Simulation summary

Within r²SCAN, Ti5Ge2Sb2 (Cmce) is found to have a reflectance trough wavelength of 580 nm and a reflectivity at the bottom of the spectral dip of 41 %.
Within r²SCAN, Hf3Rh2Ir (P-3m1) is found to have a reflectance trough wavelength of 520 nm and a reflectivity at the bottom of the spectral dip of 29 %.
Within r²SCAN, TaRu3 (I4/mmm) is found to have a reflectance trough wavelength of 480 nm and a reflectivity at the bottom of the spectral dip of 61 %.
Y6Te5Se (C2/m) was studied in r²SCAN+rVV10, where its reflectance trough wavelength equals 460 nm and its reflectivity at the bottom of the spectral dip equals 15 %.
Within r²SCAN, hexagonal BaTiS3 (P63/mmc) is found to have a reflectance trough wavelength of 430 nm and a reflectivity at the bottom of the spectral dip of 24 %.
Within r²SCAN, LiMg4PdAu2 (R-3m) is found to have a reflectance trough wavelength of 520 nm and a reflectivity at the bottom of the spectral dip of 51 %.
TiCuZn2 (P4/mmm) was studied in r²SCAN, where its reflectance trough wavelength equals 500 nm and its reflectivity at the bottom of the spectral dip equals 45 %.
Within r²SCAN, Sc2Ni4Ga3 (Cmce) is found to have a reflectance trough wavelength of 400 nm and a reflectivity at the bottom of the spectral dip of 43 %.
Within r²SCAN+rVV10, La4IrS3 (I4/mmm) is found to have a reflectance trough wavelength of 520 nm and a reflectivity at the bottom of the spectral dip of 23 %.
Sr2MgPd3Ge4 (P-4m2) was studied in r²SCAN, where its reflectance trough wavelength equals 410 nm and its reflectivity at the bottom of the spectral dip equals 23 %.
PrOsPO (P4/nmm) was studied in r²SCAN, where its reflectance trough wavelength equals 400 nm and its reflectivity at the bottom of the spectral dip equals 32 %.
Li2BaCd2Ge2 (R-3m) was studied in r²SCAN, where its reflectance trough wavelength equals 510 nm and its reflectivity at the bottom of the spectral dip equals 39 %.
Within r²SCAN, BaRhIr2Ga4 (R-3m) is found to have a reflectance trough wavelength of 650 nm and a reflectivity at the bottom of the spectral dip of 47 %.
La3MgAg2 (P4/mmm) was studied in r²SCAN, where its reflectance trough wavelength equals 570 nm and its reflectivity at the bottom of the spectral dip equals 52 %.
CaSc2Zn3 (P4/mmm) was studied in r²SCAN, where its reflectance trough wavelength equals 600 nm and its reflectivity at the bottom of the spectral dip equals 45 %.
CrMn5Fe2 (I4/mmm) was studied in r²SCAN, where its reflectance trough wavelength equals 480 nm and its reflectivity at the bottom of the spectral dip equals 50 %.
CaRh6SiAs3 (P-6m2) was studied in r²SCAN, where its reflectance trough wavelength equals 570 nm and its reflectivity at the bottom of the spectral dip equals 50 %.
Ni3In4 (C2/m) was studied in r²SCAN, where its reflectance trough wavelength equals 530 nm and its reflectivity at the bottom of the spectral dip equals 47 %.
Within r²SCAN, Sc3Ru (Pnma) is found to have a reflectance trough wavelength of 600 nm and a reflectivity at the bottom of the spectral dip of 49 %.
Within r²SCAN, Sc4OsCu2Ga (R-3m) is found to have a reflectance trough wavelength of 670 nm and a reflectivity at the bottom of the spectral dip of 35 %.
La3Pt2Au3 (Cmcm) was studied in r²SCAN, where its reflectance trough wavelength equals 510 nm and its reflectivity at the bottom of the spectral dip equals 40 %.
SrIr2As2 (I4/mmm) was studied in r²SCAN, where its reflectance trough wavelength equals 500 nm and its reflectivity at the bottom of the spectral dip equals 35 %.
Within r²SCAN, ZrCo2Ga5 (I4/mmm) is found to have a reflectance trough wavelength of 440 nm and a reflectivity at the bottom of the spectral dip of 47 %.
Within r²SCAN, Sc2Pt2Zn (Immm) is found to have a reflectance trough wavelength of 400 nm and a reflectivity at the bottom of the spectral dip of 37 %.
Cu2ZnAl (Pmm2) was studied in r²SCAN, where its reflectance trough wavelength equals 650 nm and its reflectivity at the bottom of the spectral dip equals 41 %.
Ba3Ag3Ga8 (Immm) was studied in r²SCAN, where its reflectance trough wavelength equals 630 nm and its reflectivity at the bottom of the spectral dip equals 55 %.
Within r²SCAN, Sr2AgSn3 (Cm) is found to have a reflectance trough wavelength of 600 nm and a reflectivity at the bottom of the spectral dip of 53 %.
ZrRh2Pd (P4/mmm) was studied in r²SCAN, where its reflectance trough wavelength equals 630 nm and its reflectivity at the bottom of the spectral dip equals 46 %.
Within r²SCAN, Y3Pt12Zn (P4/mmm) is found to have a reflectance trough wavelength of 720 nm and a reflectivity at the bottom of the spectral dip of 47 %.
Within r²SCAN, Sr2MgNiIn6 (P-3m1) is found to have a reflectance trough wavelength of 620 nm and a reflectivity at the bottom of the spectral dip of 55 %.
MgPtCu4 (F-43m) was studied in r²SCAN, where its reflectance trough wavelength equals 410 nm and its reflectivity at the bottom of the spectral dip equals 60 %.
Within r²SCAN, CaPdAu2 (P4/mmm) is found to have a reflectance trough wavelength of 420 nm and a reflectivity at the bottom of the spectral dip of 43 %.